{"compound": "6R-calcium disilicide", "method": "r2SCAN meta-GGA", "area-weighted mean surface energy from the Wulff construction [J/m^2]": 0.89, "Wulff area ratio A_{hkl}/A_total for the dominant form [%]": 51, "flatness of the Wulff construction": 1, "crystal elongation from the Wulff construction": 1.1, "sphericity (Wulff construction)": 0.93, "formation energy ΔEf for a 5 nm crystallite [eV/atom]": -0.274}